According to PBEsol+D3, ordered InSe0.5S0.5 (space group R3m, No. 160) has a CBM effective mass of 0.08 m_e.
According to MS-B86bl, Heusler MnFe2Si (+1.5% (001) biaxial strain) (remark: doubtful: the reference from which the result counts may be unsound) has an elastic strain energy of -8.137 meV atom⁻¹.
According to SCAN+rVV10, the (11-20) surface of Na2Li2SrP2 (space group R-3m, No. 166) (8.8 Å thick) has a surface ionization potential (IP) of 3.67 eV.
At the r²SCAN level, MgAgAu4Zn2 (space group R-3m) shows a Fermi-level DOS projected onto Ag 4d orbitals (per eV per Ag atom) of 0.056, a Fermi-level DOS projected onto Au 5d orbitals (per eV per Au atom) of 0.055 and a Fermi-level DOS projected onto Zn 3d orbitals (per eV per Zn atom) of 0.005.